Calculated properties

When SrBiO2Br (Cmcm) is calculated with HSE06+D3, the net spin moment is 0.00 μ_B/atom.

We ran r²SCAN on Pd8PTe2 (C2/m) and found that its bulk resistivity times mean free path along the axis where the product is largest is 28.4 ×10⁻¹⁶ Ω m².

When orthorhombic YCuGa<sub>4</sub> (Cmcm) is calculated with r²SCAN, the energy width ΔE of the hyperbolic window is 0.00 eV and the mean ε2 over 800–2500 nm (interband only, no Drude term) is 62.

When monoclinic WHf<sub>3</sub>S<sub>4</sub>Se<sub>4</sub> (Cm) (Cm ordering, 33% unlike pairs) is calculated with PET-MAD-S 1.6 (machine-learned potential), the K<sub>0</sub> is 47 GPa.

We ran r²SCAN on a-Lu<sub>0.7</sub>Si<sub>0.3</sub>O<sub>1.65</sub> deposited on InGaAs<sub>2</sub> (remark: a learned potential made the glass; this method failed its lab check) and found that its volumetric mass density of the gate dielectric is 7.201 g/cm^3 and its high-frequency dielectric constant of the insulator is 3.179.

When hexagonal AuRhO<sub>2</sub> (P6<sub>3</sub>/mmc) (absolute temperature 600 K) is calculated with r²SCAN, the median mean free path of heat carriers is 49 nm, the median group speed of heat-conducting phonon modes is 3.1 km/s and the median lifetime of heat-carrying phonons is 13 ps.

When Ag2AuIn (P4/mmm) is calculated with revTPSS, the average volume per atom is 17.8 Å³/atom.

When trigonal MgZrSb<sub>2</sub>(10-10) surface (P-3m1) (7.1 Å thick layer) is calculated with PET-OMat-S (machine-learned potential), the E<sub>surf</sub> is 0.67 J/m^2.

When monoclinic Ca<sub>5</sub>NbN<sub>5</sub> (Cm) is calculated with r²SCAN (remark: signs depend on the cell's orientation), the d11 coefficient is 5.5 pC/N, the d12 coefficient is -4.0 pC/N, the d13 coefficient is -0.3 pC/N, the d15 coefficient is -4.2 pC/N, the d24 coefficient is 4.7 pC/N and the d26 coefficient is -8.1 pC/N.

We ran r²SCAN on orthorhombic Mn<sub>2</sub>Ga<sub>6</sub>P (Cmm2) and found that its site magnetic moment (max.) is 3.72 Bohr magnetons, its μ<sub>0M</sub> is 0.02 T and its spin polarization ratio at the Fermi energy (absolute value) is 11 %.

We ran r²SCAN on cubic ordered In<sub>0.25</sub>Al<sub>0.75</sub>P (P-43m) and found that its electron band mass is 0.47 mₑ.

When electron carriers in scheelite-type barium tungstate is calculated with r2SCAN+SOC, the Seebeck coefficient at 300 K and a carrier concentration of 1e+18 cm⁻³ is -704 μV K⁻¹, the Seebeck coefficient at 300 K and a carrier concentration of 1e+19 cm⁻³ is -506 μV K⁻¹, the Seebeck coefficient at 300 K and a carrier concentration of 1e+20 cm⁻³ is -313 μV K⁻¹ and the Seebeck coefficient at 300 K and a carrier concentration of 1e+21 cm⁻³ is -147 μV K⁻¹.

When tetragonal Zr<sub>5</sub>Ru<sub>4</sub>Ga (P4/mmm) is calculated with r²SCAN, the occupation n_4p per Ga atom is 2.3 and the barycentre of the filled part of the Ga 4p band referenced to the Fermi energy is -3.05 eV.

When non-crystalline Si<sub>18.2</sub>La<sub>12</sub>B<sub>6.2</sub>O<sub>63.6</sub> is calculated with r2SCAN+rVV10 (remark: a learned potential made the glass), the specific heat capacity in the harmonic approximation at 100 K is 0.215 J/g·K, the specific heat capacity in the harmonic approximation at 150 K is 0.310 J/g·K, the specific heat capacity in the harmonic approximation at 200 K is 0.386 J/g·K, the specific heat capacity in the harmonic approximation at 250 K is 0.447 J/g·K, the specific heat capacity in the harmonic approximation at 300 K is 0.498 J/g·K and the specific heat capacity in the harmonic approximation at 400 K is 0.573 J/g·K.

When tetragonal La<sub>5</sub>MgGa<sub>4</sub> (P4/mmm) is calculated with r²SCAN, the shortest La–Ga distance is 3.21 Å and the shortest La–Mg distance is 3.47 Å.

When orthorhombic CaTi<sub>4</sub>N<sub>6</sub> (Cmcm) is calculated with r²SCAN, the electron Fröhlich coupling constant is 0.852, the polaron binding energy for electrons is 66 meV, the polaron-renormalized electron effective mass is 1.1 mₑ and the averaged LO-phonon energy E<sub>LO</sub> is 77 meV.

We ran r²SCAN on monoclinic CdScF<sub>5</sub> (C2/c) and found that its ΔE<sub>hull</sub> is 49 meV atom⁻¹, its energy of cohesion is 4.81 eV atom⁻¹ and its D<sub>calc</sub> is 3.97 g/cm^3.

When rhombohedral AgHg<sub>3</sub>SbO<sub>6</sub> (R-3c) is calculated with r²SCAN, the effective mass of electrons in the (001) plane is 0.61 mₑ and the electron effective mass m<sub>e</sub>* along the c direction is 0.98 mₑ.

We ran r²SCAN on CaCuPtSi2 (I-4m2) and found that its D<sub>calc</sub> is 7.043 g/cm^3, its ⟨d<sub>NN</sub>⟩ is 2.553 Å, its lattice parameter a is 4.113 Å, its cell parameter along the c axis is 9.891 Å and its average nearest-neighbor distance at the 4-coordinate Cu site is 2.421 Å.

When Li<sub>2</sub>O(111) (Fm-3m) covered by BaAgP(0001) (P6<sub>3</sub>/mmc) is calculated with r2SCAN+rVV10 with HSE06 band edges, the barrier height for holes going from BaAgP to Li<sub>2</sub>O is 3.45 eV and the barrier height for electrons going from Li<sub>2</sub>O to BaAgP is -2.48 eV.

When orthorhombic Mg<sub>2</sub>NiO<sub>3</sub> (Immm) is calculated with r²SCAN (remark: doubtful), the direction-averaged hole mass m<sub>h</sub> (harmonic mean) is 2.086 mₑ.

We ran r2SCAN+rVV10 with HSE06 band edges on R-3m Cs2O(0001) on Pbam Ca2SnO4(010) and found that its barrier height for holes going from Cs<sub>2</sub>O to Ca<sub>2</sub>SnO<sub>4</sub> is 2.22 eV and its barrier height for electrons going from Ca<sub>2</sub>SnO<sub>4</sub> to Cs<sub>2</sub>O is 0.01 eV.

We ran r²SCAN on SrPtP (P213) and found that its ε<sub>2</sub> at 3 eV excluding the intraband (Drude) term is 10 and its ε<sub>2</sub> at 5 eV excluding the intraband (Drude) term is 5.3.

We ran PBEsol on orthorhombic FeCoB (Fmmm) and found that its D<sub>calc</sub> is 8.16 g/cm^3 and its density of states at the Fermi level is 0.74 per eV per atom.